Simulation summary

Within r2SCAN+rVV10, monoclinic Ba2CdSbP [No. 11] is found to have a zz component of the P electric-field-gradient tensor in its principal axis system of 5.16 ×10²¹ V/m² and a quadrupole asymmetry parameter for phosphorus of 0.51.